{"formula": "InSbSe3", "sg": "Pnma", "xc": "r2SCAN+rVV10", "unit cell volume [Å³]": 542.0, "number of formula units Z": 4}
{"formula": "Sb3TeSe3", "sg": "I-43m", "xc": "r2SCAN+rVV10", "cell volume [Å³]": 1635, "number of atoms in the cell": 56}
{"formula": "Mn9Ag2IrN3", "sg": "P-3m1", "xc": "DFT (PBE)", "volume of the conventional unit cell (Z = 1) [Å³]": 188.0}
{"formula": "InGa6N7", "sg": "R3m", "xc": "MACE-MPA-0 (machine-learned potential)", "volume of the unit cell (hexagonal axes, Z = 3) [Å³]": 514.4, "volume per atom [Å³]": 12.25}
{"formula": "ZnCdAl4Se8", "sg": "C2", "xc": "PBEsol+D3", "cell volume [Å³]": 661.9, "number of formula units Z": 2}
{"formula": "NiPt3Si4", "sg": "Pm", "xc": "AM05", "unit cell volume [Å³]": 112.9, "number of formula units Z": 1, "volume per atom [Å³]": 14.11}
{"formula": "Sn4SSe2Te", "sg": "P4mm", "xc": "DFT (PBEsol)", "conventional cell volume [Å³]": 217.6, "number of formula units Z": 1, "volume per atom [Å³]": 27.20}
{"formula": "V2MoIr", "sg": "P4/mmm", "xc": "HSE12s", "unit cell volume (Z = 1) [Å³]": 54.63}
{"formula": "EuIn2P2", "sg": "P63/mmc", "xc": "r2SCAN+rVV10", "unit cell volume [Å³]": 252.4, "number of atoms in the cell": 10, "volume per atom [Å³]": 25.24}
{"formula": "Pb4SeTe2S", "sg": "Cmmm", "xc": "AM05", "unit cell volume (16 atoms) [Å³]": 490.8}
{"formula": "GaSb", "xc": "DFT (LDA)", "volume of the conventional unit cell [Å³]": 220.9, "number of atoms in the cell": 8}
{"formula": "W3Ga", "sg": "Pm-3n", "xc": "DFT (r2SCAN)", "unit cell volume (8 atoms) [Å³]": 122.9}
{"formula": "InAlPSb", "sg": "Pmm2", "xc": "DFT (PBE)", "conventional cell volume (4 atoms) [Å³]": 113.3}
{"formula": "MgBeSi2As4", "sg": "I-4", "xc": "SevenNet-l3i5 (machine-learned potential)", "conventional cell volume (16 atoms) [Å³]": 346.3}
{"formula": "KScS2", "sg": "R-3m", "xc": "SevenNet-0+D3(BJ) (machine-learned potential)", "unit cell volume (hexagonal axes) [Å³]": 269.7, "number of formula units Z": 3}
{"formula": "MnTaBr6", "sg": "Pnnm", "xc": "r2SCAN+U+rVV10", "unit cell volume [Å³]": 468.8, "number of formula units Z": 2}
{"formula": "HfSn4Se10", "sg": "P-3m1", "xc": "r2SCAN+D3(BJ)", "unit cell volume (Z = 1) [Å³]": 391.2}
{"formula": "KBr", "sg": "Cmcm", "xc": "PET-OMAD-S+D3(BJ) (machine-learned potential)", "unit cell volume [Å³]": 328.6, "number of atoms in the cell": 8}
{"formula": "CaZnF2I2", "sg": "R-3m", "xc": "PET-MAD-S 1.6+D3(BJ) (machine-learned potential)", "cell volume V (hexagonal axes, Z = 3) [Å³]": 573.3}
{"formula": "CuSiBiS", "sg": "R3m", "xc": "DFT (PBEsol)", "cell volume V (hexagonal axes) [Å³]": 270.5, "number of atoms in the cell": 12, "volume per atom [Å³]": 22.54}
{"formula": "ZrMn2", "sg": "I4/mmm", "xc": "WC", "volume of the unit cell (6 atoms) [Å³]": 83.97}
{"formula": "Y2Zn17", "sg": "R-3m", "xc": "DFT (PBEsol)", "cell volume V (hexagonal axes) [Å³]": 861.3, "number of atoms in the cell": 57}
{"formula": "Ca2CuN2", "sg": "I4/mmm", "xc": "DFT (r2SCAN)", "unit cell volume (10 atoms) [Å³]": 154.0}
{"formula": "CuZnNiO3", "sg": "P-1", "xc": "r2SCAN+U", "volume of the conventional unit cell (72 atoms) [Å³]": 747.4}
{"formula": "γ-TeO2", "sg": "P212121", "xc": "r2SCAN+D4", "unit-cell volume [Å³]": 184.3, "number of formula units Z": 4, "volume per atom [Å³]": 15.36}
{"formula": "hexagonal MnFeP", "sg": "P-62m", "xc": "DFT (r2SCAN)", "conventional cell volume (9 atoms) [Å³]": 103.4, "volume per atom [Å³]": 11.49}
{"formula": "Cs4CuAgAs2", "sg": "C2/m", "xc": "vdW-DF2", "volume of the unit cell (16 atoms) [Å³]": 628.4}
{"formula": "W6SiAs", "sg": "Pm-3", "xc": "PET-MAD-S 1.6 (machine-learned potential)", "unit cell volume [Å³]": 119.9, "number of formula units Z": 1}
{"formula": "Cu", "xc": "SCAN", "unit-cell volume (4 atoms) [Å³]": 45.07}
{"formula": "K2OsO2Cl4", "sg": "I4/mmm", "xc": "MACE-MPA-0+D3(BJ) (machine-learned potential)", "volume of the unit cell (18 atoms) [Å³]": 450.6, "volume per atom [Å³]": 25.03}
{"formula": "PbNCSCl", "sg": "P21/m", "xc": "rev-vdW-DF2", "conventional cell volume (10 atoms) [Å³]": 206.8}
{"formula": "ScAl3", "sg": "P63/mmc", "xc": "DFT (r2SCAN)", "unit cell volume (Z = 4) [Å³]": 273.6, "volume per atom [Å³]": 17.10}